First-principles data

Nb-Ru compound Nb2Ru3 in #139 by MACE-MPA-0 (machine-learned potential) -> unit-cell volume 159.3 Å³, number of atoms in the cell 10
Zn-Rh compound ZnRh2 in #227 by HSE06 -> unit cell volume (Z = 8) 360.4 Å³
Pd2SrSiAs in #107 by rev-vdW-DF2 -> cell volume (10 atoms) 193.4 Å³
barium copper aluminum fluoride (Ba3Cu2Al2F16) in #4 by r²SCAN+U -> cell volume (Z = 2) 617.8 Å³
Ti2Pt2S7Te in Cm by r2SCAN -> unit-cell volume 494.3 Å³, number of formula units Z 2
AlInO2Cl2 in Pmm2 by optB88-vdW -> unit-cell volume 103.8 Å³, number of formula units Z 1
Ge7Si5 in #5 by PET-MAD-S 1.6 (machine-learned potential) -> cell volume V (Z = 2) 519.1 Å³
lutetium bismuth aluminum oxide (LuBiAl2O6) in #123 by SevenNet-0 (machine-learned potential) -> unit cell volume 104.1 Å³, number of atoms in the cell 10